Computed values

## CrVWO6 in P-31c
r²SCAN+U results
volume of the unit cell: 188.5 Å³
number of atoms in the cell: 18

## SnMnLi2Se4 in I-4, No. 82
r²SCAN+rVV10 results
conventional cell volume: 401.1 Å³
number of formula units Z: 2
volume per atom: 25.07 Å³

## tetradymite-type Bi2Te2Se in R-3m
r²SCAN+D4 results
cell volume V (hexagonal axes, 15 atoms): 501.1 Å³

## ZnPtBa2N in P4/mmm, No. 123
BEEF-vdW results
volume of the unit cell (Z = 1): 133.7 Å³